First-principles data

At the r2SCAN level, ScCu2Ga3 in #191 shows a cell volume V of 91.83 Å³ and a number of atoms in the cell of 6.
At the SevenNet-0 (machine-learned potential) level, nickel monophosphide in #63 shows a cell volume of 101.1 Å³ and a number of atoms in the cell of 8.
At the PBEsol level, Fe2Pd3CuAl6 in P-3m1 shows a cell volume V of 156.0 Å³ and a number of formula units Z of 1.
At the MACE-MPA-0 (machine-learned potential) level, Hg3Zn2SeTe4 in #160 shows a volume of the unit cell (hexagonal axes) of 984.7 Å³ and a number of formula units Z of 3.
At the r2SCAN+rVV10 level, ScSe2 in P-3m1 shows a volume of the conventional unit cell of 73.50 Å³ and a number of atoms in the cell of 3.
At the r2SCAN level, La3Ga2Ge2 in #12 shows a unit cell volume of 363.3 Å³ and a number of atoms in the cell of 14.
According to r2SCAN+rVV10, Hg4TeS3 in #160 has a cell volume (hexagonal axes) of 665.5 Å³ and a number of atoms in the cell of 24.
According to PBEsol, MoCr4Zn in F-43m has a cell volume V (Z = 4) of 296.9 Å³ and a volume per atom of 12.37 Å³.
At the r2SCAN level, Zn3PbHg2S6 in P1 shows a unit cell volume (12 atoms) of 284.4 Å³.
According to PET-OMAD-S+D3(BJ) (machine-learned potential), MgCd2ZnSe4 in #38 has a unit-cell volume of 404.3 Å³ and a number of formula units Z of 2.
According to r2SCAN+rVV10, Ce2CI2 in #166 has a volume of the conventional unit cell (hexagonal axes) of 441.4 Å³ and a number of formula units Z of 3.
At the r2SCAN level, Ti2ReZn in #123 shows a volume of the unit cell (Z = 1) of 60.92 Å³.
According to PBEsol, SrMg2N2 in #164 has a volume of the conventional unit cell (Z = 1) of 71.27 Å³.
At the r2SCAN level, SrAuZn2Ga in Imm2 shows a unit-cell volume (10 atoms) of 207.4 Å³.
At the vdW-DF-C09 level, CaMoF6 in #225 shows a unit cell volume (32 atoms) of 590.5 Å³.
At the r2SCAN level, Ta12CrAl5C6 in P-62m shows a cell volume (Z = 1) of 344.2 Å³.